Computed values

SevenNet-0 (machine-learned potential) run on monoclinic Li2SiS3 (space group #9) finished: formation energy from the elements = -1.1 eV atom⁻¹
HSEsol run on tetragonal PbMg11Cd4Te16 (space group #121), non-spin-polarized finished: formation energy from the elements = -0.8 eV atom⁻¹